{"compound": "Bi(0001) on TaN(001) (rock salt structure)", "method": "r2SCAN+rVV10", "wetting angle [°]": 0, "metal–substrate distance [angstrom]": 2.78}